DFT results

Ba1 La2 Se4 (space group Cmcm) / r²SCAN+rVV10 / elastic constant (C44) 19.4 GPa / elastic constant (C55) 17.9 GPa / elastic constant (C66) 32.9 GPa
Cl12 N1 Sc7 (space group R3̄) / r2SCAN meta-GGA / elastic constant (C15) -1.3 GPa
Ca3 Ni2 Pt7 (space group R3̄m) / r2SCAN meta-GGA / elastic constant (C11) 262 GPa / elastic constant (C12) 112 GPa / elastic constant (C13) 93.0 GPa / elastic constant (C33) 259 GPa / elastic constant (C44) 53.4 GPa / elastic constant (C14) 13.6 GPa
Ge1 O2 (space group Cc) / r2SCAN meta-GGA (remark: elastically unstable) / elastic constant (C44) 4.7 GPa / elastic constant (C55) 21.3 GPa / elastic constant (C66) 4.2 GPa / elastic constant (C15) -0.3 GPa / elastic constant (C25) -8.5 GPa / elastic constant (C35) -0.8 GPa
F5 Ni3 O1 (space group Amm2) / r²SCAN+U / elastic constant (C11) 226 GPa / elastic constant (C12) 93.6 GPa / elastic constant (C13) 85.6 GPa / elastic constant (C22) 233 GPa / elastic constant (C23) 29.7 GPa / elastic constant (C33) 237 GPa
C₁₆H₁₂FeN₆S₄ (space group P2₁/c) / r²SCAN+rVV10 / elastic constant (C46) -1.0 GPa
AgAl3(BO3)4 (space group R32) / r2SCAN meta-GGA / elastic constant (C11) 412 GPa / elastic constant (C12) 158 GPa / elastic constant (C13) 83.2 GPa / elastic constant (C33) 230 GPa / elastic constant (C44) 70.8 GPa / elastic constant (C14) 16.3 GPa
C₅H₁₃Cl₃N₂Zn (space group P2₁) / r²SCAN+rVV10 / elastic constant (C44) 3.5 GPa / elastic constant (C55) 8.9 GPa / elastic constant (C66) 2.8 GPa / elastic constant (C15) -1.4 GPa / elastic constant (C25) 1.7 GPa / elastic constant (C35) 2.8 GPa
ZnTe (space group F-43m) / r²SCAN+rVV10 and r²SCAN / elastic constant (C11) 73.8 GPa / elastic constant (C12) 41.6 GPa / elastic constant (C44) 34.0 GPa [experiment: C11 72.2 GPa (cubic), C12 40.7 GPa (cubic), C44 31.2 GPa (cubic)]
CdAsP (space group I212121) / r2SCAN meta-GGA / elastic constant (C11) 101 GPa / elastic constant (C12) 31.1 GPa / elastic constant (C13) 39.6 GPa / elastic constant (C22) 52.6 GPa / elastic constant (C23) 41.1 GPa / elastic constant (C33) 64.3 GPa
Ca1 Cu1 Sb1 Se3 (space group P2₁/m) / r2SCAN meta-GGA / elastic constant (C46) -0.2 GPa
Ca3 Ga2 Ni7 (space group R3̄m) / r2SCAN meta-GGA / elastic constant (C11) 165 GPa / elastic constant (C12) 63.2 GPa / elastic constant (C13) 70.7 GPa / elastic constant (C33) 204 GPa / elastic constant (C44) 50.3 GPa / elastic constant (C14) 10.9 GPa
Bi2 Ca1 O4 (space group Fdd2) / r2SCAN meta-GGA / elastic constant (C11) 107 GPa / elastic constant (C12) 51.8 GPa / elastic constant (C13) 59.9 GPa / elastic constant (C22) 143 GPa / elastic constant (C23) 74.1 GPa / elastic constant (C33) 148 GPa
Ag1 O8 V3 (space group P2₁/m) / r2SCAN meta-GGA / elastic constant (C46) 7.4 GPa
B2 Ca1 O6 Pd1 (space group R3̄) / r2SCAN meta-GGA / elastic constant (C11) 279 GPa / elastic constant (C12) 98.2 GPa / elastic constant (C13) 88.8 GPa / elastic constant (C33) 149 GPa / elastic constant (C44) 53.6 GPa / elastic constant (C14) 26.2 GPa
V5 Zn1 (space group Cmmm) / r2SCAN meta-GGA / elastic constant (C44) 74.2 GPa / elastic constant (C55) 88.6 GPa / elastic constant (C66) 58.3 GPa
Ga2 Ru1 Sc3 (space group P4/mmm) / r2SCAN meta-GGA / elastic constant (C11) 177 GPa / elastic constant (C12) 70.1 GPa / elastic constant (C13) 76.2 GPa / elastic constant (C33) 139 GPa / elastic constant (C44) 77.2 GPa / elastic constant (C66) 75.7 GPa
Ba2Au6Sn3 (space group P-62m) / r2SCAN meta-GGA (remark: elastically unstable) / elastic constant (C11) 90.1 GPa / elastic constant (C12) 65.7 GPa / elastic constant (C13) 33.0 GPa / elastic constant (C33) 54.1 GPa / elastic constant (C44) -19.7 GPa
F6 Ga1 Sc1 (space group Fm3̄m) / r2SCAN meta-GGA / elastic constant (C11) 277 GPa / elastic constant (C12) 29.3 GPa / elastic constant (C44) 25.9 GPa
Se3 V2 (space group C2/m) / r²SCAN+rVV10 / elastic constant (C11) 41.0 GPa / elastic constant (C12) 12.2 GPa / elastic constant (C13) 8.1 GPa / elastic constant (C22) 153 GPa / elastic constant (C23) 13.3 GPa / elastic constant (C33) 161 GPa
Ba2PtCu (space group R3m) / r²SCAN+rVV10 / elastic constant (C11) 55.6 GPa / elastic constant (C12) 25.6 GPa / elastic constant (C13) 6.7 GPa / elastic constant (C33) 25.3 GPa / elastic constant (C44) 1.9 GPa / elastic constant (C14) 1.0 GPa
Au1 Br8 Te1 (space group P1̄) / r²SCAN+rVV10 / elastic constant (C11) 24.3 GPa / elastic constant (C12) 9.7 GPa / elastic constant (C13) 6.1 GPa / elastic constant (C22) 20.3 GPa / elastic constant (C23) 10.8 GPa / elastic constant (C33) 17.4 GPa
Ag2 As2 Hf1 O6 (space group C2/m) / r2SCAN meta-GGA / elastic constant (C44) 35.6 GPa / elastic constant (C55) 13.1 GPa / elastic constant (C66) 21.9 GPa / elastic constant (C15) 6.4 GPa / elastic constant (C25) 7.1 GPa / elastic constant (C35) 25.1 GPa
wurtzite-stannite Ag₂ZnGeS₄ / r2SCAN meta-GGA / elastic constant (C44) 15.3 GPa / elastic constant (C55) 17.2 GPa / elastic constant (C66) 15.5 GPa
Cu2 Fe2 O5 Se2 Sr3 (space group I4/mmm) / r2SCAN meta-GGA / elastic constant (C11) 175 GPa / elastic constant (C12) 98.9 GPa / elastic constant (C13) 63.7 GPa / elastic constant (C33) 119 GPa / elastic constant (C44) 48.0 GPa / elastic constant (C66) 75.1 GPa
Ga1 N4 P1 Zn2 (space group I4̄) / r2SCAN meta-GGA / elastic constant (C16) 0.4 GPa
Mg2 S1 Se2 Zn1 (space group Cmc2₁) / r2SCAN meta-GGA / elastic constant (C44) 20.1 GPa / elastic constant (C55) 19.6 GPa / elastic constant (C66) 20.7 GPa
Fr2 Nb2 O7 Ra1 (space group C2/m) / r2SCAN meta-GGA / elastic constant (C46) -1.0 GPa
Mn1 Ru6 Ti5 (space group Immm) / r2SCAN meta-GGA / elastic constant (C44) 95.1 GPa / elastic constant (C55) 136 GPa / elastic constant (C66) 93.3 GPa
Al1 Si5 Sr4 Zn2 (space group P6̄m2) / r2SCAN meta-GGA / elastic constant (C11) 117 GPa / elastic constant (C12) 47.4 GPa / elastic constant (C13) 18.4 GPa / elastic constant (C33) 95.7 GPa / elastic constant (C44) 36.8 GPa
La8NiAg2 (space group C2/m) / r2SCAN meta-GGA / elastic constant (C46) 2.7 GPa
C₂₆H₂₆Cu₂N₈O₈ (space group P1̄) / r²SCAN+rVV10 / elastic constant (C44) 10.2 GPa / elastic constant (C55) 9.8 GPa / elastic constant (C66) 18.0 GPa / elastic constant (C14) 0.0 GPa / elastic constant (C15) -4.7 GPa / elastic constant (C16) -14.6 GPa